CuPt-ordered GaAlAs2 (R3m) was studied in GW (G₀W₀@r2SCAN), where its calculated least direct gap equals 1.92 eV, its quasiparticle weight at valence top equals 0.78, its quasiparticle weight at conduction bottom equals 0.79, its calculated band gap with spin-orbit coupling equals 1.82 eV and its calculated least direct gap with spin-orbit coupling equals 1.82 eV.
Sc6InGa2 (Immm) was studied in DFT (r2SCAN), where its interband ε2 (3 eV) equals 8.8 and its interband ε2 (5 eV) equals 8.0.
Within DFT (r2SCAN), tetragonal intermetallic Sc$_{5}$Mg$_{2}$Rh$_{2}$Ag (P4/mbm) is found to have a unscreened plasma energy of free electrons of 2.59 eV, a least unscreened plasma energy over polarisations of 2.07 eV, a lowest plasmon of 11.87 eV, a plasmonic quality −ε1/ε2 at 633 nm of 0.28, a sunlight absorbed by an opaque piece of 41 % and a daylight through a 10 nm film of 34 %.
Within hybrid DFT (HSE06), tetragonal intermetallic Ti$_{2}$RhNi (P4/mmm) is found to have a lowest optical phonon at the zone centre (negative if imaginary) of -66.38 cm⁻¹.
orthorhombic ordered SrMg$_{0.5}$Zn$_{0.5}$Pd (Ibam) was studied in DFT (r2SCAN), where its elastic constant (C11) equals 65.2 GPa, its elastic constant (C12) equals 34.2 GPa, its elastic constant (C13) equals 28.0 GPa, its elastic constant (C22) equals 46.2 GPa, its elastic constant (C23) equals 34.2 GPa and its elastic constant (C33) equals 65.0 GPa.
tetragonal intermetallic Ta$_{4}$CrFe$_{3}$ (P4/mmm) was studied in DFT (r2SCAN), where its bulk modulus equals 213 GPa.
Li2Ti5Fe4 (I4/mmm) was studied in a learned potential, on a structure that the potential relaxed and DFT didn't, where its volume by a learned potential, on a structure that it relaxed and DFT didn't equals 14.53 Å³ per atom, its formation energy by a learned potential, on a structure that it relaxed and DFT didn't equals -0.119 eV per atom and its energy above rivals by a learned potential, on a structure that it relaxed and DFT didn't equals 106 meV per atom.
Within DFT (r2SCAN), TiAgAl2 (P4/mmm) is found to have an absorption of a small sphere in water (400 to 700 nm) of 14 μm²/μm³ and an absorption of a small sphere in water (700 to 1350 nm) of 7.2 μm²/μm³.
Within DFT (LDA), rhombohedral intermetallic FeIr$_{2}$Zn (R$\bar{3}$m) (spins parallel) is found to have a density of states within about 0.4 eV of the Fermi level of 0.835 states/eV per atom, a spin polarisation near the Fermi level of 4.59 % and a largest spin moment on one atom of 2.290 μB.
The Ga vacancy ($\mathrm{V_{Ga}}$) in orthorhombic InGaAlSb$_{3}$ (indium gallium aluminum antimonide) (Imm2) (in the growth that favours it most) was studied in r2SCAN+rVV10 with HSE06 band edges, where its formation energy with Fermi level at valence band top (charge +1) equals 1.43 eV, its formation energy with Fermi level at valence band top (charge 0) equals 1.92 eV, its formation energy with Fermi level at valence band top (charge -2) equals 2.73 eV and its formation energy with Fermi level at valence band top (charge -3) equals 3.29 eV.
Within DFT (r2SCAN), orthorhombic La$_{3}$O$_{4}$Se$_{3}$Yb (Amm2) is found to have an energy above hull of 17 meV/atom, a cohesive energy of 5.99 eV/atom, a density of 6.63 g/cm³ and a formation energy with spin-orbit coupling of -3.019 eV/atom.
Within PBEsol+DMFT, CoN2 (P21/c) (on the lattice of IrN2) is found to have a largest lasting moment of a d shell in the paramagnet of 0.508 μB, a largest instantaneous moment of a d shell of 1.518 μB and a mass enhancement of the quasiparticles of 1.772.